Simulation summary

CsAuSe3 (C2/c); HISS+SOC; theoretical minimum direct band gap 2.667 eV
bct Si (I4/mmm); TASK; theoretical minimum direct band gap 0.909 eV; vs lab value: Si (Fd-3m): smallest direct gap = 3.3 eV (approximate direct optical transition threshold)
CaLaAsSe (R3m); PBEsol; theoretical minimum direct band gap 1.022 eV
K₂SbO₃F (I4mm); HISS; theoretical minimum direct band gap 4.322 eV